First-principles data

formula & symmetry & theory & result \\
\hline
Pb3SrO4 & Cmmm & HISS & conventional cell volume 278.2 Å³; number of formula units Z 2 \\
CaAu₂ZnAl & No. 119 & DFT-r2SCAN & conventional cell volume (10 atoms) 201.0 Å³ \\
Mo4Sb2O17 & P-1 & DFT-r2SCAN & conventional cell volume (Z = 2) 568.1 Å³ \\
RaLaV₂O₆ & No. 129 & r²SCAN+U & conventional cell volume (Z = 2) 249.2 Å³ \\